DFT results

crystal; symmetry; theory; unit cell volume [Å³]; number of formula units Z
Nd2O2Se; P-3m1; DFT-r2SCAN; 97.85; 1
Ta2VN3; P-62m; DFT-r2SCAN; 64.81; 1